Computed values

Task: estimate the r2SCAN result for barium metatitanate (P2_1/m, monoclinic).
Answer: vibrational free energy (50 K) 62 meV/atom, vibrational free energy (100 K) 59 meV/atom, vibrational free energy (200 K) 46 meV/atom, vibrational free energy (298 K) 25 meV/atom, vibrational free energy (600 K) -76 meV/atom and vibrational free energy (1000 K) -265 meV/atom

Q: What does r²SCAN+U+rVV10 give for MnMgKCl6 (C2/c, monoclinic)?
A: The vibrational free energy (50 K) is 31 meV/atom, the vibrational free energy (100 K) is 26 meV/atom, the vibrational free energy (200 K) is 6 meV/atom, the vibrational free energy (298 K) is -26 meV/atom, the vibrational free energy (600 K) is -164 meV/atom and the vibrational free energy (1000 K) is -408 meV/atom.

Task: estimate the r²SCAN+U result for ZnNiTiO4 (Imma).
Answer: vibrational free energy (50 K) 66 meV/atom, vibrational free energy (100 K) 65 meV/atom, vibrational free energy (200 K) 57 meV/atom, vibrational free energy (298 K) 42 meV/atom, vibrational free energy (600 K) -40 meV/atom and vibrational free energy (1000 K) -205 meV/atom

Q: What does r2SCAN give for double perovskite strontium zinc tungstate (P2_1/c, monoclinic)?
A: The vibrational free energy (50 K) is 57 meV/atom, the vibrational free energy (100 K) is 55 meV/atom, the vibrational free energy (200 K) is 43 meV/atom, the vibrational free energy (298 K) is 22 meV/atom, the vibrational free energy (600 K) is -78 meV/atom and the vibrational free energy (1000 K) is -268 meV/atom.

Q: What does r2SCAN give for SnRhCa2O6 (P2_1/c, monoclinic)?
A: The vibrational free energy (50 K) is 63 meV/atom, the vibrational free energy (100 K) is 61 meV/atom, the vibrational free energy (200 K) is 53 meV/atom, the vibrational free energy (298 K) is 37 meV/atom, the vibrational free energy (600 K) is -49 meV/atom and the vibrational free energy (1000 K) is -219 meV/atom.

Task: estimate the r²SCAN+rVV10 result for Ba2InAlSe5 (Cmc21).
Answer: vibrational free energy (50 K) 24 meV/atom, vibrational free energy (100 K) 18 meV/atom, vibrational free energy (298 K) -45 meV/atom, vibrational free energy (600 K) -201 meV/atom and vibrational free energy (1000 K) -468 meV/atom

Task: estimate the r2SCAN result for CuLa2S4 (P2_1/c, monoclinic).
Answer: vibrational free energy (50 K) 32 meV/atom, vibrational free energy (100 K) 28 meV/atom, vibrational free energy (200 K) 8 meV/atom, vibrational free energy (298 K) -22 meV/atom, vibrational free energy (600 K) -158 meV/atom and vibrational free energy (1000 K) -397 meV/atom

Q: What does r²SCAN+rVV10 give for GdRbSe2 (R-3m, rhombohedral)?
A: The vibrational free energy (50 K) is 20 meV/atom, the vibrational free energy (100 K) is 13 meV/atom, the vibrational free energy (200 K) is -14 meV/atom, the vibrational free energy (298 K) is -53 meV/atom, the vibrational free energy (600 K) is -216 meV/atom and the vibrational free energy (1000 K) is -492 meV/atom.